We ran DFT (r2SCAN) on zinc blende aluminum antimonide and found that its unit cell volume (Z = 4) is 236.4 Å³.
When monoclinic Hf₂S₃Se (C2/m, #12) is calculated with r2SCAN+D3(BJ), the unit cell volume is 564.6 Å³ and the number of formula units Z is 4.